Computed values

CaSc2Rh3 (space group P4/mmm) / r2SCAN / field gradient Vzz (Ca) -1.46 ×10²¹ V/m² / field gradient's asymmetry (Ca) 0.00 / quadrupole coupling size (Ca) 1.44 MHz / highest NQR line (Ca) 0.308 MHz / field gradient Vzz (Sc) 0.38 ×10²¹ V/m² / field gradient's asymmetry (Sc) 0.00
C14 CrBe2, at a temperature of 300 K / r2SCAN / median free path (heat carriers) 140 nm / median speed (heat carriers) 5.7 km/s / median lifetime (heat carriers) 25 ps
Rb3FeSe4 (space group C2) / r²SCAN+rVV10 / energy above hull 67 meV/atom / cohesive energy 3.24 eV/atom / density 3.97 g/cm³
FrK4I5 (space group Immm) / r²SCAN shifted to the HSE06 gap + spin-orbit coupling / refractive index at 589 nm (along a) 1.76 / refractive index at 589 nm (along b) 1.77 / refractive index at 589 nm (along c) 1.77
LiTiON (space group Pmmn) / r2SCAN / hole mass (along b) 0.16 m_e / hole mass (along a) 0.82 m_e / hole mass (along c) 17 m_e
Sr4Nb2O9 (space group P63/m), Li on Sr's site, site 4f at 1/3 2/3 0.14 / r²SCAN with HSE06 band edges (remark: further charges may be stable) / zero phonon line (electron capture at charge 0) 4.32 eV / relaxation energy (electron capture at charge 0) 1.59 eV / mean phonon energy (electron capture at charge 0) 54 meV / lower bound on the Huang Rhys factor (electron capture at charge 0) 29.5 / classical barrier to nonradiative capture (electron capture at charge 0) 1.17 eV / emission peak if radiative (electron capture at charge 0) 2.73 eV
YAlTiO5 (space group Pbam), at a temperature of 300 K / r2SCAN / frequency below which heat is carried (50%) 84 cm-1 / frequency below which heat is carried (90%) 292 cm-1
Ti2Co3Ga(10-10) (space group P-3m1), film thickness 10.6 Å / r2SCAN (remark: doubtful) / work function 4.15 eV
Ta2WVS8 (space group Imm2), at p = 1.5 GPa / r²SCAN+D3(BJ) / longest distance from W to its first shell of neighbours 2.408 Å / change in volume -2.871 %
HfCoPdIn (space group P4/nmm) / PET-OMat-S (machine-learned potential) / bulk modulus 146 GPa
Mg3SeS2 (space group Immm) / r2SCAN / hole mass (along a) 0.29 m_e / hole mass (along b) 1.6 m_e
DyTeI (space group Pmmn) / r²SCAN+rVV10 (remark: 4f levels left out) / energy above hull 4 meV/atom / density 6.12 g/cm³ / formation energy with spin-orbit coupling -1.625 eV/atom